Computed values

Q: What does r2SCAN meta-GGA give for ZnAl<sub>2</sub>Te<sub>4</sub> (Pc)?
A: The unit cell volume (14 atoms) is 437.4 Å³ and the volume per atom is 31.24 Å³.

Q: What does r2SCAN meta-GGA give for SrAlSbO<sub>4</sub> (P2<sub>1</sub>/c)?
A: The unit cell volume is 396.5 Å³ and the number of formula units Z is 4.

Task: estimate the DFT-LDA result for lanthanum bismuth scandium oxide (LaBiSc2O6) (P-3m1).
Answer: unit cell volume 142.1 Å³ and number of formula units Z 1

Task: estimate the r2SCAN meta-GGA result for Sr<sub>3</sub>Cu<sub>2</sub>TaO<sub>9</sub> (P-3m1).
Answer: unit cell volume (15 atoms) 177.3 Å³ and volume per atom 11.82 Å³

Q: What does r2SCAN meta-GGA give for BaNb<sub>2</sub>O<sub>3</sub>(AsO<sub>4</sub>)<sub>2</sub> (R-3m)?
A: The unit cell volume (hexagonal axes) is 747.4 Å³, the number of atoms in the cell is 48 and the volume per atom is 15.57 Å³.

Task: estimate the r2SCAN meta-GGA result for K<sub>2</sub>PbP<sub>2</sub>O<sub>7</sub> (P-1).
Answer: unit cell volume 359.0 Å³ and number of atoms in the cell 24

Q: What does PET-OMAD-S (machine-learned potential) give for LuScNb<sub>2</sub>Si<sub>2</sub> (P2<sub>1</sub>/m)?
A: The unit cell volume is 223.6 Å³ and the number of formula units Z is 2.

Q: What does r2SCAN+D3(BJ)-ATM give for Ca<sub>2</sub>MgN<sub>2</sub> (C2/m)?
A: The unit cell volume (Z = 4) is 341.6 Å³.

Task: estimate the r2SCAN meta-GGA result for Sr<sub>3</sub>LaIr<sub>8</sub> (R3m).
Answer: unit cell volume (hexagonal axes, 36 atoms) 685.4 Å³

Task: estimate the r2SCAN meta-GGA result for TiNi<sub>4</sub>Ga<sub>3</sub> (Im-3m).
Answer: unit cell volume (16 atoms) 196.0 Å³

Q: What does DFT-LDA give for Li<sub>3</sub>PS<sub>4</sub> (P-43m)?
A: The unit cell volume is 197.2 Å³ and the number of atoms in the cell is 8.

Q: What does r2SCAN+rVV10 give for Ta<sub>2</sub>MoCu<sub>6</sub>Al<sub>3</sub> (Cmmm)?
A: The unit cell volume (Z = 2) is 321.6 Å³.

Q: What does EAM (force field) give for CoCuAl2 (P3m1) (remark: doubtful: it relaxed to a cell whose proportions differ from the given one's by over 8%)?
A: The unit cell volume (Z = 3) is 168.1 Å³ and the volume per atom is 14.01 Å³.

Q: What does GGA-PBEsol give for AuSi<sub>4</sub>P<sub>2</sub> (C2/m)?
A: The unit cell volume (Z = 2) is 243.2 Å³ and the volume per atom is 17.37 Å³.

Task: estimate the LAK result for BaNaMg<sub>2</sub>In<sub>2</sub> (P-3m1).
Answer: unit cell volume 191.3 Å³, number of formula units Z 1 and volume per atom 31.89 Å³

Task: estimate the r2SCAN+U result for FeVO<sub>3</sub> (Pna2<sub>1</sub>).
Answer: unit cell volume 427.2 Å³, number of formula units Z 8 and volume per atom 10.68 Å³